DFT results

## C₃H₁₀N₂TeZn (#57)
r2SCAN + spin-orbit coupling results
valence-band spin-splitting energy: 0.00 meV
α (VB spin splitting): 0.00 eV Å
conduction-band spin splitting: 0.00 meV
conduction-band spin-splitting coefficient α: 0.00 eV Å